Calculations on AgTlGeCl6 (P312, no. 149) with BLYP yield a volume of 32.2 Å³ per atom.
With r²SCAN+rVV10, we obtain for BaTiSe3 (Cmc21) a mean Bader basin volume (Ba) of 27.4 Å³, a mean Bader basin volume (Ti) of 9.5 Å³ and a mean Bader basin volume (Se) of 30.7 Å³.